Computed values

With HSEsol, we obtain for tetragonal GaCd2CuTe4 (I-42m, tetragonal) a cell volume V of 482.9 Å³, a number of atoms in the cell of 16 and a volume per atom of 30.18 Å³.